Calculated properties

Within r²SCAN, hexagonal As1 Ce1 Ni1 (space group #187) is found to have a d$_{NN}$(Ni–As) of 2.36 Å and a d$_{NN}$(Ce–Ni) of 3.10 Å.